DFT results

At the r2SCAN level, tetragonal CdP2 (remark: signs depend on the cell's orientation) shows an electronic contribution to the Pockels coefficient r41 of 0.00 pm/V.